Simulation summary

Formula; Space group; Theory; Result
monoclinic Ba2YCoO5; P21/c, no. 14; r²SCAN+U; "shear modulus 40.0 GPa; elastic modulus (E) 104 GPa; Poisson coefficient 0.30; crystallographic density D_x 5.59 g/cm^3; bulk modulus 82.3 GPa; A^U 0.83"
K2NbSbO6; Fm-3m; r²SCAN; "shear modulus 127 GPa; elastic modulus (E) 310 GPa"
V3W3Al2; Pmm2; r²SCAN; "shear modulus 97.2 GPa; elastic modulus (E) 254 GPa; Poisson coefficient 0.31; crystallographic density D_x 10.8 g/cm^3; bulk modulus 219 GPa; A^U 0.43"
triclinic Cr3Ti3Nb2O16; P1, no. 1; r²SCAN+U; "shear modulus 61.5 GPa; elastic modulus (E) 158 GPa; Poisson coefficient 0.28; crystallographic density D_x 4.44 g/cm^3; bulk modulus 119 GPa; A^U 0.57"
orthorhombic TiTa6W5; Amm2, no. 38; r²SCAN; "shear modulus 72 GPa; elastic modulus (E) 197 GPa"
tetragonal DyZrSb; I4/mmm, no. 139; r²SCAN+rVV10; "shear modulus 46.9 GPa; elastic modulus (E) 119 GPa; Poisson coefficient 0.26; crystallographic density D_x 8.34 g/cm^3; bulk modulus 83.8 GPa; A^U 0.63"
tetragonal BaLaF5; P4/mmm, no. 123; r²SCAN; "shear modulus 38.8 GPa; elastic modulus (E) 101 GPa; Poisson coefficient 0.30; crystallographic density D_x 5.66 g/cm^3; bulk modulus 83.1 GPa; A^U 0.79"
Sn5Te7; C2/m; r²SCAN+rVV10; "shear modulus 13.3 GPa; elastic modulus (E) 34.9 GPa; Poisson coefficient 0.31; crystallographic density D_x 6.34 g/cm^3; bulk modulus 29.9 GPa; A^U 0.59"